{"compound": "Y3CuGeSe7", "space_group": "No. 173", "method": "HSE06+SOC", "undoped a-axis Seebeck coefficient at 900 K [μV/K]": 4, "undoped c-axis Seebeck coefficient at 900 K [μV/K]": -999}
{"compound": "HfGeSe", "space_group": "No. 129", "method": "r2SCAN+SOC", "remark": "The undoped crystal's own electrons and holes change the coefficient by 10 μV/K or more up to 10²⁰ per cm³ at 300 K, up to 10²¹ at 600 K and up to 10²¹ at 900 K, and the second set's often at heavier doping and lower temperature too. Those values hang on the overlap, and on giving electrons and holes the same relaxation time. r2SCAN can close a real gap. HSE06 gives these bands no gap", "undoped a-axis Seebeck coefficient at room temperature [μV/K]": 19, "undoped a-axis Seebeck coefficient at 600 K [μV/K]": 24, "undoped a-axis Seebeck coefficient at 900 K [μV/K]": 28, "undoped c-axis Seebeck coefficient at 900 K [μV/K]": -45}
{"compound": "KPt2Se3", "space_group": "No. 166", "method": "HSE06+SOC", "undoped a-axis Seebeck coefficient at 900 K [μV/K]": -548, "undoped c-axis Seebeck coefficient at 900 K [μV/K]": -480}
{"compound": "InSbS", "space_group": "No. 12", "method": "r2SCAN+SOC", "remark": "The undoped crystal's own electrons and holes change the coefficient by 10 μV/K or more up to 10¹⁸ per cm³ at 900 K, and the second set's often at heavier doping and lower temperature too. Those values hang on the gap, and on giving electrons and holes the same relaxation time. r2SCAN usually makes a gap too narrow. HSE06 gives these bands a gap of 1.34 eV", "Seebeck coefficient S of the undoped material in its most conductive direction at 600 K [μV/K]": -164, "Seebeck coefficient S of the undoped material in its most conductive direction at 900 K [μV/K]": -204, "intrinsic thermopower along the second most conductive direction at 600 K [μV/K]": -537, "intrinsic thermopower along the second most conductive direction at 900 K [μV/K]": -243, "Seebeck coefficient α without doping (third most conductive axis, T = 600 K) [μV/K]": -829, "Seebeck coefficient α without doping (third most conductive axis, T = 900 K) [μV/K]": -563}
{"compound": "PtSiSb", "space_group": "No. 61", "method": "HSE06+SOC", "undoped a-axis Seebeck coefficient at room temperature [μV/K]": 60, "undoped a-axis Seebeck coefficient at 600 K [μV/K]": 89, "undoped a-axis Seebeck coefficient at 900 K [μV/K]": 73, "Seebeck tensor component Sbb at room temperature without doping [μV/K]": 426, "Seebeck tensor component Sbb at 600 K without doping [μV/K]": 208, "Seebeck tensor component Sbb at 900 K without doping [μV/K]": 120}
{"compound": "AgMg2InSe4", "space_group": "No. 8", "method": "r2SCAN+SOC", "remark": "The undoped crystal's own electrons and holes change the coefficient by 10 μV/K or more up to 10¹⁸ per cm³ at 600 K and up to 10¹⁹ at 900 K, and the second set's often at heavier doping and lower temperature too. Those values, of which some even have their sign reversed, hang on the gap, and on giving electrons and holes the same relaxation time. r2SCAN usually makes a gap too narrow. HSE06 gives these bands a gap of 1.15 eV", "Seebeck coefficient S of the undoped material in its most conductive direction at 600 K [μV/K]": -126, "Seebeck coefficient S of the undoped material in its most conductive direction at 900 K [μV/K]": -77, "intrinsic thermopower along the second most conductive direction at 600 K [μV/K]": -499, "intrinsic thermopower along the second most conductive direction at 900 K [μV/K]": -362, "Seebeck coefficient α without doping (third most conductive axis, T = 600 K) [μV/K]": -550, "Seebeck coefficient α without doping (third most conductive axis, T = 900 K) [μV/K]": -385}
{"compound": "Cu2ZnSiTeSe3", "space_group": "Cm", "method": "r2SCAN+SOC", "remark": "The undoped crystal's own electrons and holes change the coefficient by 10 μV/K or more up to 10¹⁸ per cm³ at 600 K and up to 10¹⁹ at 900 K, and the second set's often at heavier doping and lower temperature too. Those values, of which some even have their sign reversed, hang on the gap, and on giving electrons and holes the same relaxation time. r2SCAN usually makes a gap too narrow. HSE06 gives these bands a gap of 1.27 eV", "Seebeck coefficient S of the undoped material in its most conductive direction at 600 K [μV/K]": -206, "Seebeck coefficient S of the undoped material in its most conductive direction at 900 K [μV/K]": -169, "intrinsic thermopower along the second most conductive direction at 600 K [μV/K]": -388, "intrinsic thermopower along the second most conductive direction at 900 K [μV/K]": -273, "Seebeck coefficient α without doping (third most conductive axis, T = 600 K) [μV/K]": -542, "Seebeck coefficient α without doping (third most conductive axis, T = 900 K) [μV/K]": -356}
{"compound": "In2TeSe2", "space_group": "No. 12", "method": "HSE06+SOC", "Seebeck coefficient S of the undoped material in its most conductive direction at 600 K [μV/K]": -105, "Seebeck coefficient S of the undoped material in its most conductive direction at 900 K [μV/K]": -83, "intrinsic thermopower along the second most conductive direction at 600 K [μV/K]": -661, "intrinsic thermopower along the second most conductive direction at 900 K [μV/K]": -436, "Seebeck coefficient α without doping (third most conductive axis, T = 600 K) [μV/K]": -904, "Seebeck coefficient α without doping (third most conductive axis, T = 900 K) [μV/K]": -682}
{"compound": "SrNb2O4", "space_group": "No. 57", "method": "r2SCAN+SOC", "900 K thermoelectric power (TEP) without doping [μV/K]": 76}
{"compound": "Ag2GeTe2Se", "space_group": "No. 36", "method": "HSE06+SOC", "undoped c-axis Seebeck coefficient at room temperature [μV/K]": -712, "undoped c-axis Seebeck coefficient at 600 K [μV/K]": -343, "undoped c-axis Seebeck coefficient at 900 K [μV/K]": -214}
{"compound": "anti-K2NiF4-type Ba4As2O", "method": "r2SCAN+SOC", "remark": "The undoped crystal's own electrons and holes change the coefficient by 10 μV/K or more up to 10¹⁸ per cm³ at 900 K, and the second set's often at heavier doping and lower temperature too. Those values hang on the gap, and on giving electrons and holes the same relaxation time. r2SCAN usually makes a gap too narrow. HSE06 gives these bands a gap of 1.13 eV", "600 K thermoelectric power (TEP) without doping [μV/K]": -289, "900 K thermoelectric power (TEP) without doping [μV/K]": -271}
{"compound": "Bi4Te5Se", "space_group": "No. 12", "method": "r2SCAN+SOC", "remark": "The undoped crystal's own electrons and holes change the coefficient by 10 μV/K or more up to 10²¹ per cm³ at 300 K, up to 10²¹ at 600 K and up to 10²¹ at 900 K, and the second set's often at heavier doping and lower temperature too. Those values, of which some even have their sign reversed, hang on the overlap, and on giving electrons and holes the same relaxation time. r2SCAN can close a real gap. HSE06 gives these bands no gap", "Seebeck coefficient α without doping (third most conductive axis, T = 300 K) [μV/K]": 49, "Seebeck coefficient α without doping (third most conductive axis, T = 600 K) [μV/K]": 76, "Seebeck coefficient α without doping (third most conductive axis, T = 900 K) [μV/K]": 66}
{"compound": "Ba2Si", "space_group": "No. 62", "method": "r2SCAN+SOC", "remark": "The undoped crystal's own electrons and holes change the coefficient by 10 μV/K or more up to 10¹⁸ per cm³ at 300 K, up to 10¹⁹ at 600 K and up to 10²⁰ at 900 K, and the second set's often at heavier doping and lower temperature too. Those values, of which some even have their sign reversed, hang on the gap, and on giving electrons and holes the same relaxation time. r2SCAN usually makes a gap too narrow. HSE06 gives these bands a gap of 0.32 eV", "undoped a-axis Seebeck coefficient at room temperature [μV/K]": -213, "undoped a-axis Seebeck coefficient at 600 K [μV/K]": -98, "undoped a-axis Seebeck coefficient at 900 K [μV/K]": -75, "Seebeck tensor component Sbb at room temperature without doping [μV/K]": 50, "Seebeck tensor component Sbb at 600 K without doping [μV/K]": 35, "Seebeck tensor component Sbb at 900 K without doping [μV/K]": 9}
{"compound": "Ba3ScTe5", "space_group": "No. 193", "method": "HSE06+SOC", "300 K thermoelectric power (TEP) without doping [μV/K]": -1, "600 K thermoelectric power (TEP) without doping [μV/K]": 1, "900 K thermoelectric power (TEP) without doping [μV/K]": 3}
{"compound": "ReNCl4", "space_group": "No. 79", "method": "HSE06+SOC", "undoped c-axis Seebeck coefficient at 900 K [μV/K]": 170}
{"compound": "Ca2AgScTe4", "space_group": "No. 10", "method": "r2SCAN+SOC", "remark": "The undoped crystal's own electrons and holes change the coefficient by 10 μV/K or more up to 10¹⁹ per cm³ at 600 K and up to 10²⁰ at 900 K, and the second set's often at heavier doping and lower temperature too. Those values, of which some even have their sign reversed, hang on the gap, and on giving electrons and holes the same relaxation time. r2SCAN usually makes a gap too narrow. HSE06 gives these bands a gap of 0.77 eV", "Seebeck coefficient α without doping (third most conductive axis, T = 300 K) [μV/K]": 553, "Seebeck coefficient α without doping (third most conductive axis, T = 600 K) [μV/K]": 385, "Seebeck coefficient α without doping (third most conductive axis, T = 900 K) [μV/K]": 310}
{"compound": "LaAsP4", "space_group": "No. 11", "method": "r2SCAN+SOC", "remark": "The undoped crystal's own electrons and holes change the coefficient by 10 μV/K or more up to 10¹⁸ per cm³ at 300 K, up to 10¹⁹ at 600 K and up to 10²⁰ at 900 K, and the second set's often at heavier doping and lower temperature too. Those values, of which some even have their sign reversed, hang on the gap, and on giving electrons and holes the same relaxation time. r2SCAN usually makes a gap too narrow. HSE06 gives these bands a gap of 0.63 eV", "Seebeck coefficient α without doping (third most conductive axis, T = 600 K) [μV/K]": -189, "Seebeck coefficient α without doping (third most conductive axis, T = 900 K) [μV/K]": -158}
{"compound": "LiErGe", "space_group": "No. 189", "method": "r2SCAN+SOC", "remark": "The undoped crystal's own electrons and holes change the coefficient by 10 μV/K or more up to 10²⁰ per cm³ at 300 K, up to 10²⁰ at 600 K and up to 10²¹ at 900 K, and the second set's often at heavier doping and lower temperature too. Those values, of which some even have their sign reversed, hang on the overlap, and on giving electrons and holes the same relaxation time. r2SCAN can close a real gap. In the DFT code and without spin-orbit coupling, HSE06 gives these bands no gap", "undoped a-axis Seebeck coefficient at room temperature [μV/K]": 9, "undoped a-axis Seebeck coefficient at 600 K [μV/K]": 28, "undoped a-axis Seebeck coefficient at 900 K [μV/K]": 42, "undoped c-axis Seebeck coefficient at room temperature [μV/K]": -56, "undoped c-axis Seebeck coefficient at 600 K [μV/K]": -57, "undoped c-axis Seebeck coefficient at 900 K [μV/K]": -53}
{"compound": "TlAgS", "space_group": "No. 62", "method": "r2SCAN+SOC", "remark": "The undoped crystal's own electrons and holes change the coefficient by 10 μV/K or more up to 10¹⁸ per cm³ at 600 K and up to 10¹⁹ at 900 K, and the second set's often at heavier doping and lower temperature too. Those values, of which some even have their sign reversed, hang on the gap, and on giving electrons and holes the same relaxation time. r2SCAN usually makes a gap too narrow. HSE06 gives these bands a gap of 0.98 eV", "undoped a-axis Seebeck coefficient at room temperature [μV/K]": -692, "undoped a-axis Seebeck coefficient at 600 K [μV/K]": -463, "undoped a-axis Seebeck coefficient at 900 K [μV/K]": -393, "Seebeck tensor component Sbb at room temperature without doping [μV/K]": -439, "Seebeck tensor component Sbb at 600 K without doping [μV/K]": -185, "Seebeck tensor component Sbb at 900 K without doping [μV/K]": -94}
{"compound": "ThReB4", "space_group": "No. 65", "method": "r2SCAN+SOC", "remark": "The undoped crystal's own electrons and holes change the coefficient by 10 μV/K or more up to 10²¹ per cm³ at 300 K, up to 10²¹ at 600 K and up to 10²¹ at 900 K, and the second set's often at heavier doping and lower temperature too. Those values, of which some even have their sign reversed, hang on the overlap, and on giving electrons and holes the same relaxation time. r2SCAN can close a real gap. HSE06 gives these bands no gap", "undoped c-axis Seebeck coefficient at room temperature [μV/K]": -9, "undoped c-axis Seebeck coefficient at 600 K [μV/K]": -12, "undoped c-axis Seebeck coefficient at 900 K [μV/K]": -15}
{"compound": "SrCaP2", "space_group": "No. 189", "method": "HSE06+SOC", "600 K thermoelectric power (TEP) without doping [μV/K]": -212, "900 K thermoelectric power (TEP) without doping [μV/K]": -154}
{"compound": "Ga2GeS", "space_group": "I-42d", "method": "r2SCAN+SOC", "remark": "The undoped crystal's own electrons and holes change the coefficient by 10 μV/K or more up to 10¹⁸ per cm³ at 900 K, and the second set's often at heavier doping and lower temperature too. Those values hang on the gap, and on giving electrons and holes the same relaxation time. r2SCAN usually makes a gap too narrow. HSE06 gives these bands a gap of 1.54 eV", "undoped a-axis Seebeck coefficient at 900 K [μV/K]": -488, "undoped c-axis Seebeck coefficient at 900 K [μV/K]": -495}
{"compound": "Sc2Ir5SiB2", "space_group": "No. 127", "method": "HSE06+SOC", "undoped a-axis Seebeck coefficient at room temperature [μV/K]": -9, "undoped a-axis Seebeck coefficient at 600 K [μV/K]": -18, "undoped a-axis Seebeck coefficient at 900 K [μV/K]": -27, "undoped c-axis Seebeck coefficient at room temperature [μV/K]": -17, "undoped c-axis Seebeck coefficient at 600 K [μV/K]": -34, "undoped c-axis Seebeck coefficient at 900 K [μV/K]": -48}
{"compound": "C8H5N4NaO4", "space_group": "P-1", "method": "r2SCAN+SOC", "remark": "The holes are so heavy that they may hop rather than move in bands, which the calculation assumes", "Seebeck coefficient S of the undoped material in its most conductive direction at 900 K [μV/K]": -414}
{"compound": "SrYAgTe2Se", "space_group": "No. 63", "method": "r2SCAN+SOC", "remark": "The undoped crystal's own electrons and holes change the coefficient by 10 μV/K or more up to 10¹⁸ per cm³ at 900 K, and the second set's often at heavier doping and lower temperature too. Those values hang on the gap, and on giving electrons and holes the same relaxation time. r2SCAN usually makes a gap too narrow. HSE06 gives these bands a gap of 1.37 eV", "undoped a-axis Seebeck coefficient at 600 K [μV/K]": -65, "undoped a-axis Seebeck coefficient at 900 K [μV/K]": -112, "Seebeck tensor component Sbb at 600 K without doping [μV/K]": 207, "Seebeck tensor component Sbb at 900 K without doping [μV/K]": 184, "undoped c-axis Seebeck coefficient at 600 K [μV/K]": -37, "undoped c-axis Seebeck coefficient at 900 K [μV/K]": -39}
{"compound": "La2S3", "space_group": "Pnma", "method": "r2SCAN+SOC", "remark": "The undoped crystal's own electrons and holes change the coefficient by 10 μV/K or more up to 10¹⁸ per cm³ at 900 K, and the second set's often at heavier doping and lower temperature too. Those values hang on the gap, and on giving electrons and holes the same relaxation time. r2SCAN usually makes a gap too narrow. HSE06 gives these bands a gap of 1.68 eV", "undoped a-axis Seebeck coefficient at 900 K [μV/K]": -379, "Seebeck tensor component Sbb at 900 K without doping [μV/K]": -507, "undoped c-axis Seebeck coefficient at 900 K [μV/K]": -444}
{"compound": "PtSe", "space_group": "P42/mmc", "method": "r2SCAN+SOC", "remark": "The undoped crystal's own electrons and holes change the coefficient by 10 μV/K or more up to 10¹⁸ per cm³ at 300 K, up to 10¹⁹ at 600 K and up to 10²⁰ at 900 K, and the second set's often at heavier doping and lower temperature too. Those values hang on the gap, and on giving electrons and holes the same relaxation time. r2SCAN usually makes a gap too narrow. HSE06 gives these bands a gap of 1.07 eV", "300 K thermoelectric power (TEP) without doping [μV/K]": 109, "600 K thermoelectric power (TEP) without doping [μV/K]": 57, "900 K thermoelectric power (TEP) without doping [μV/K]": 28}
{"compound": "Cu9SbAs2S12", "space_group": "I-42m", "method": "HSE06+SOC", "300 K thermoelectric power (TEP) without doping [μV/K]": -128, "600 K thermoelectric power (TEP) without doping [μV/K]": -18, "900 K thermoelectric power (TEP) without doping [μV/K]": 2}
{"compound": "GaAl3Sb4", "space_group": "P-43m", "method": "HSE06+SOC", "600 K thermoelectric power (TEP) without doping [μV/K]": -302, "900 K thermoelectric power (TEP) without doping [μV/K]": -183}
{"compound": "half-Heusler TiCoSb", "space_group": "F-43m", "method": "HSE06+SOC", "900 K thermoelectric power (TEP) without doping [μV/K]": 78}
{"compound": "SrCaZnBi2", "space_group": "Cmc21", "method": "r2SCAN+SOC", "remark": "The undoped crystal's own electrons and holes change the coefficient by 10 μV/K or more up to 10¹⁹ per cm³ at 300 K, up to 10²⁰ at 600 K and up to 10²⁰ at 900 K, and the second set's often at heavier doping and lower temperature too. Those values, of which some even have their sign reversed, hang on the overlap, and on giving electrons and holes the same relaxation time. r2SCAN can close a real gap. HSE06 gives these bands no gap", "300 K thermoelectric power (TEP) without doping [μV/K]": -9, "600 K thermoelectric power (TEP) without doping [μV/K]": -17, "900 K thermoelectric power (TEP) without doping [μV/K]": -22}
{"compound": "AuInS", "space_group": "No. 14", "method": "HSE06+SOC", "900 K thermoelectric power (TEP) without doping [μV/K]": -75}